{"compound": "Na2InVF6", "space_group": "P1", "method": "r2SCAN+U", "magnetisation [T]": 0.15}
{"compound": "Li4Cu3AcF12", "space_group": "Im-3", "method": "r2SCAN+U", "magnetisation [T]": 0.11, "spin polarisation at Fermi level [%]": -100}
{"compound": "La9In3C2", "space_group": "P-3m1", "method": "r2SCAN", "magnetisation [T]": 0.035, "spin polarisation at Fermi level [%]": 7}
{"compound": "Ca5MnCl12", "space_group": "C2/m", "method": "r2SCAN+U+rVV10", "magnetisation [T]": 0.12}
{"compound": "NaCe2TaO6", "space_group": "P21/c", "method": "r2SCAN+U", "magnetisation [T]": 0.17}
{"compound": "Ta6V5Ru", "space_group": "Immm", "method": "r2SCAN", "magnetisation [T]": 0.017, "spin polarisation at Fermi level [%]": -10}
{"compound": "C18H20B2F6MnN12Sb", "space_group": "P-1", "method": "r2SCAN+rVV10", "magnetisation [T]": 0.039}
{"compound": "SrRhO2", "space_group": "Cmcm", "method": "r2SCAN", "magnetisation [T]": 0.069, "spin polarisation at Fermi level [%]": -65}
{"compound": "MgNi9Al2", "space_group": "P4/mmm", "method": "r2SCAN", "magnetisation [T]": 0.28, "spin polarisation at Fermi level [%]": -57}
{"compound": "Sc4AuC2Bi", "space_group": "P-6m2", "method": "r2SCAN", "magnetisation [T]": 0.059, "spin polarisation at Fermi level [%]": 8}
{"compound": "Rb3U3SnSe8", "space_group": "R-3m", "method": "r2SCAN+rVV10", "magnetisation [T]": 0.16, "spin polarisation at Fermi level [%]": 100}
{"compound": "Cs3ThPu2Se6", "space_group": "C2/m", "method": "r2SCAN+rVV10", "magnetisation [T]": 0.31, "spin polarisation at Fermi level [%]": 100}